formula  symmetry  case  theory  remark  result
Y5NiZn4  P4/mmm  -  DFT-r2SCAN  metallic, and in good metals electrons carry most of the heat  Pugh ratio (K/G) 1.94; longitudinal sound velocity v_L 4.48 km/s; sound velocity v_T (shear mode) 2.48 km/s; mean acoustic wave velocity 2.76 km/s; T_D 294 K; minimal lattice thermal conductivity (k_min) 0.67 W/m-K
Cu3VSeS3  R3m  -  r2SCAN with spin–orbit coupling  The undoped crystal's own electrons and holes change the coefficient by 10 μV/K or more up to 10¹⁸ per cm³ at 900 K, and the second set's often at heavier doping and lower temperature too. Those values hang on the gap, and on giving electrons and holes the same relaxation time. r2SCAN usually makes a gap too narrow. HSE06 gives these bands a gap of 1.88 eV  intrinsic σ/τ at 600 K 0.00032 ×10¹⁸ per Ω m s; intrinsic σ/τ at 900 K 0.021 ×10¹⁸ per Ω m s
MgPdPtAl  F-43m  -  DFT-r2SCAN  -  absorptive part of the interband relative permittivity at 0.5 eV 58; absorptive part of the interband relative permittivity at 0.75 eV 21; absorptive part of the interband relative permittivity at 1 eV 6.6; absorptive part of the interband relative permittivity at 1.25 eV 3.2; absorptive part of the interband relative permittivity at 1.5 eV 2.7; absorptive part of the interband relative permittivity at 2 eV 4.9
Sc6Ge5  Ibam  -  DFT-r2SCAN  -  mean Bader atomic volume of scandium 11.8 Å^3; mean Bader atomic volume of germanium 29.2 Å^3
Sr3SiO  Imma  -  r2SCAN+rVV10  -  energy spacing of the two uppermost valence bands 0.00 eV
MgZnSi2P4  I-4  -  DFT-r2SCAN  -  direction-averaged coefficient of linear thermal expansion (CLTE) at 300 K 4.8 ppm/°C; linear thermal expansivity α averaged over the range 300–1000 K 5.9 ppm/°C; α_L (full QHA, 300 K) 4.9 ppm/°C; thermodynamic Gruneisen parameter (300 K) 0.70; thermal pressure coefficient γ_V at 300 K 1.2 MPa/K; ΔV_ZP/V_static 0.54 % of volume
Ba2Pd2Au  Immm  -  DFT-r2SCAN  -  bulk modulus 54 GPa
CaScGa  P4/nmm  -  DFT-r2SCAN  -  volume per atom 26.3 Å3/atom
Ta2NbIr  P42/mmc  neutral Nb vacancy (V_Nb), 32-atom cell, from the pure elements  DFT-r2SCAN  -  energy of formation 3.47 eV
Sr4Pt6O19  I23  -  DFT-PBEsol  -  volume per atom 13.4 Å3/atom
Ag8Zn4Bi  I4/mmm  -  DFT-r2SCAN  -  bare conduction-electron plasma energy E_p 4.99 eV; smallest principal Drude plasma energy ħω_p 4.94 eV; energy of the lowest plasmon mode 9.17 eV; LSPR quality factor −ε′/ε″ (λ = 633 nm) 0.27; solar energy absorption of an opaque layer 31 %; visible light transmission (VLT) through a 10 nm film 17 %
Zr2TiO6  P42/mnm  -  DFT-r2SCAN  -  frequency ω of the strongest infrared-active mode 169 cm-1; intensity of the strongest infrared line 5947 km/mol; ΣI_IR 16599 km/mol; ω_LO,max 761 cm-1